DFT results

compound	symmetry	case	functional	remark	result
LuO6VW	Pna21, #33	-	r2SCAN+U	-	volume per atom 11.3 Å^3/atom
NdYCl3	C2/m	-	r2SCAN+rVV10	4f levels left out	energy above the convex hull 3 meV/atom; theoretical density 4.18 g/cm^3
La2FeGeO6	P-1	at 300 K	r2SCAN+U	-	κph 2.5 W/m-K; isotopically pure lattice thermal conductivity 2.5 W/m-K; κ_lat (grain size 100 nm) 2.2 W/m-K; thermal diffusivity due to phonons 0.90 mm²/s; isochoric heat capacity per unit volume 2.76 MJ/(m³ K); anharmonic phonon line width in % of frequency (heat-capacity-weighted average) 3.9
AsBiLa3O	P21/m, #11	-	r2SCAN+rVV10	-	volume per atom 30.4 Å^3/atom
O10ScU3	P-1, #2	-	r2SCAN+U	-	number of electrons in occupied 2p states per O atom 4.5; occupied O 2p band center relative to the valence band maximum -3.33 eV
Nb4In2CN	P-3m1	-	r2SCAN meta-GGA	-	ε1 at 633 nm 5.6; imaginary permittivity ε″ at 633 nm 18
SeZr2	P4/nmm, #129	-	r2SCAN meta-GGA	-	bulk modulus 86.2 GPa
F2La2O7Ta2	C2/m, #12	conduction-band electrons	r2SCAN+SOC	-	S at carrier concentration 1e+18 cm⁻³ and T = 600 K -747 μV/K; S at carrier concentration 1e+19 cm⁻³ and T = 600 K -548 μV/K; S at carrier concentration 1e+20 cm⁻³ and T = 600 K -350 μV/K; S at carrier concentration 1e+21 cm⁻³ and T = 600 K -149 μV/K
Ba4Cu2O9Sc2	Fmmm, #69	-	r2SCAN meta-GGA	-	one-dimensional rms displacement of Ba atoms at 298 K 0.085 angstrom; one-dimensional rms displacement of Cu atoms at 298 K 0.081 angstrom; one-dimensional rms displacement of Sc atoms at 298 K 0.072 angstrom; one-dimensional rms displacement of O atoms at 298 K 0.101 angstrom
InK2LiP2	Ibam, #72	-	r2SCAN+rVV10 shifted to the HSE06 gap	-	RI at 589 nm (along a) 2.94; b-axis refractive index at 589 nm 2.80; refractive index n in the crystallographic c direction at λ = 589 nm 3.03
ScIrSe3	Pna21	-	HSE06 hybrid DFT	-	calculated energy band gap 1.01 eV
Ag9BS6	P1, #1	p-type transport	r2SCAN+SOC	The undoped crystal's own electrons and holes change the coefficient by 10 μV/K or more up to 10¹⁸ per cm³ at 600 K and up to 10¹⁹ at 900 K, and the second set's often at heavier doping and lower temperature too. Those values, of which some even have their sign reversed, hang on the gap, and on giving electrons and holes the same relaxation time. r2SCAN usually makes a gap too narrow. HSE06 gives these bands a gap of 1.17 eV	S at carrier concentration 1e+18 cm⁻³ and T = 600 K 547 μV/K; S at carrier concentration 1e+19 cm⁻³ and T = 600 K 523 μV/K; S at carrier concentration 1e+20 cm⁻³ and T = 600 K 330 μV/K; S at carrier concentration 1e+21 cm⁻³ and T = 600 K 149 μV/K
Al2Co2Si	P-3m1, #164	-	r2SCAN meta-GGA	-	resistivity temperature coefficient α at 300 K 0.40 % per K; specific electrical resistance at 77 K 1.0 μΩ cm; ρ_wire (8 nm, 300 K, best of three axes) 20 μΩ cm; 300 K current-weighted mean free path of conduction electrons 9.3 nm; Drude momentum relaxation time at 300 K 16 fs; electronic heat conductivity λe at 300 K by the Wiedemann–Franz–Lorenz law 62 W/m-K
Fe6CN3	P1	-	r2SCAN meta-GGA	-	shear modulus 53 GPa; Young modulus 141 GPa
ZrNiIn2	Cmcm	-	r2SCAN meta-GGA	-	imaginary dielectric function ε2 (interband only) at 3 eV 14; imaginary dielectric function ε2 (interband only) at 5 eV 11
BaCl2O6Se2Zn2	R-3m, #166	-	r2SCAN meta-GGA	-	bulk modulus 55.6 GPa